Simulation summary

Calculations on ordered AgIn₀.₅Ga₀.₅S₂ (#12) with r2SCAN meta-GGA yield a mean electron effective mass of 0.19 electron masses.
With r2SCAN with spin–orbit coupling, we obtain for hole-type charge carriers in palladium hexafluoroantimonate (#2) (remark: The undoped crystal's own electrons and holes change the coefficient by 10 μV/K or more up to 10¹⁹ per cm³ at 600 K and up to 10²⁰ at 900 K, and the second set's often at heavier doping and lower temperature too. Those values, of which some even have their sign reversed, hang on the gap, and on giving electrons and holes the same relaxation time. r2SCAN usually makes a gap too narrow. HSE06 gives these bands a gap of 2.87 eV; The holes are so heavy that they may hop rather than move in bands, which the calculation assumes) a Seebeck coefficient at 300 K (doping 1e+18 per cm³) of 790 μV/K, a Seebeck coefficient at 300 K (doping 1e+19 per cm³) of 592 μV/K, a Seebeck coefficient at 300 K (doping 1e+20 per cm³) of 393 μV/K and a Seebeck coefficient at 300 K (doping 1e+21 per cm³) of 188 μV/K.
With DFT (PBEsol), we obtain for K₂Pd₂CoS₄ (#69) (FM state) a volume of 22.1 Å³ per atom.
With r2SCAN meta-GGA, we obtain for KLi₂AsS₄ (#121) a mean Bader charge (K) of 0.82 e, a mean Bader charge (Li) of 0.90 e, a mean Bader charge (As) of 1.23 e and a mean Bader charge (S) of -0.96 e.
With r2SCAN meta-GGA, we obtain for Ti₂SnO₆ (#162) a depth of the self-trapped hole's level of 1.51 eV, a hole self-trapping energy of 0.49 eV and a depth of the level of a hole self-trapped on O of 1.51 eV.
Calculations on YUS₄ (#12) with r2SCAN+rVV10 yield a distance to the next valence band of its spin of 0.21 eV.
With HSE06 hybrid DFT, we obtain for CuCrHfSe₄ (#74) a theoretical least direct gap of 0.73 eV.
Calculations on BeZn₃S₄ (#160) with DFT (PBEsol) yield a lowest optical phonon at the zone centre (negative if imaginary) of 59.13 cm⁻¹, a mean electronic relative permittivity of 5.894, a long-wavelength refractive index (mean over directions) of 2.428 and a birefringence (extraordinary less ordinary index) of 0.018.